Q: What does MPB, on r²SCAN with the gap of HSE06 give for monoclinic calcium scandium tantalum oxide (Ca2ScTaO6) (P2_1/c)?
A: The min. wavelength for anomalous dispersion (negative β_2) in a waveguide is 599 nm.

Task: estimate the MPB, on r²SCAN with the gap of HSE06 result for tetragonal strontium zirconium titanium oxide (Sr4ZrTi3O12) (I4mm) (gap: own).
Answer: min. wavelength for anomalous dispersion (negative β_2) in a waveguide 669 nm

Task: estimate the MPB, on r²SCAN with the gap of HSE06 result for monoclinic Be5Si2N6 (C2).
Answer: min. wavelength for anomalous dispersion (negative β_2) in a waveguide 473 nm